{"formula": "Cd2MgSSe2", "sg": "Cmc21, orthorhombic", "xc": "r2SCAN+rVV10", "electrons' least distance to the next band, among the states near their edge [eV]": 1.22, "electron mass in the lightest direction [mₑ]": 0.18, "electron mass in the heaviest direction [mₑ]": 0.19, "distance from the electrons' edge to the other spin's [eV]": 0.00, "electrons' distance to the next band at their edge [eV]": 1.31, "holes' least distance to the next band, among the states near their edge [eV]": 0.00}